orthorhombic Co1 Ru1 Si3 V1 (Pmm2) by DFT-PBEsol → cell volume 83.67 Å³, number of atoms in the cell 6
Hf2TiSe6 (R-3) by PBE+D3(BJ) → unit cell volume (hexagonal axes, Z = 3) 621.6 Å³
NbCoRu (C2/m) by DFT-r2SCAN → volume of the unit cell 168.4 Å³, number of atoms in the cell 12
TiTaPtAl5 (Pmm2) by HISS → conventional cell volume (Z = 1) 123.5 Å³